First-principles data

We ran r2SCAN meta-GGA on Ga2Sn3 [R-3c] and found that its nearest neighbours (Ga–Ga) is 2.76 Å and its nearest neighbours (Ga–Sn) is 2.83 Å.
When Ba3AsBr3 [Pm-3m] is calculated with DFT-LDA, the calculated band gap is 0.61 eV.